Computed values

[PBEsol] Fe2Co5Ni in I4/mmm: magnetic moment = 1.68 μB/atom
[r2SCAN+rVV10] MgRu2Te5 in Pca2_1: magnetic moment = 0.00 μB/atom
[optPBE-vdW] Cu3Au-type PtNi3: magnetic moment = 0.60 μB/atom [experiment: saturation moment per atom 0.38 μB (Cu3Au type (L1_2), ordered, annealed, ordered; extrapolated to 0 K)]
[v2-sregTM] Nb2Fe3Pt3 in Pmmm: magnetic moment = 0.46 μB/atom
[r2SCAN+U] Cs2NaMoF6 in Fm-3m: magnetic moment = 0.30 μB/atom
[r2SCAN] YFeAl4 in Pmma: magnetic moment = 0.00 μB/atom
[PBEsol] Co4Pd6Pt4Be in I4/mmm (remark: the magnetic order is undecided): magnetic moment = 0.61 μB/atom
[PBEsol] Hf2NiGa3 in R-3m: magnetic moment = 0.00 μB/atom
[r2SCAN] Mn2Sn in Pnma: magnetic moment = 0.00 μB/atom [experiment: Mn2Sn (P63/mmc): saturation moment per atom 0.9 μB]
[OFR2] VCr in Fd-3m: magnetic moment = 0.00 μB/atom
[PBE0] delta-molybdenum mononitride in P6_3mc: magnetic moment = 0.00 μB/atom
[r2SCAN] WMo2N6 in P-62m: magnetic moment = 0.00 μB/atom
[r2SCAN+rVV10] PbMoF6 in R-3m: magnetic moment = 0.25 μB/atom
[r2SCAN] HoScOs in P-62m (remark: 4f moments left out): magnetic moment = 0.00 μB/atom
[r2SCAN] La3Zn2In4 in C2/m: magnetic moment = 0.07 μB/atom
[r2SCAN+rVV10] Cs2Bi2USe6 in C2/m: magnetic moment = 0.00 μB/atom
[r2SCAN] In2Al in P-3: magnetic moment = 0.00 μB/atom
[r2SCAN+rVV10] GdHICl in P6_3mc: magnetic moment = 0.00 μB/atom
[r2SCAN+rVV10] Al2Ge2TeSe in R3m: magnetic moment = 0.00 μB/atom
[r2SCAN] Cu2TaAl in P4/nmm: magnetic moment = 0.00 μB/atom
[r2SCAN] Y2CoNi3P4 in P-4m2: magnetic moment = 0.15 μB/atom
[r2SCAN+rVV10] Ta2NbSe2S4 in Cm: magnetic moment = 0.00 μB/atom
[r2SCAN+rVV10] Ra2N2I in C2/c: magnetic moment = 0.00 μB/atom
[HSE06] MnZrS3(001) surface in P2_1/m, thickness t = 14.4 Å: magnetic moment = 1.00 μB/atom